formula, symmetry, theory, titanium electric field gradient (V_zz) [×10²¹ V/m²], EFG asymmetry (Ti), unsigned quadrupole coupling constant (QCC) of Ti [MHz], highest Ti NQR frequency [MHz], niobium electric field gradient (V_zz) [×10²¹ V/m²], vanadium electric field gradient (V_zz) [×10²¹ V/m²]
TiNb2V, "P4/mmm, #123", r²SCAN, 0.08, 0.00, 0.484, 0.104, -0.02, 0.20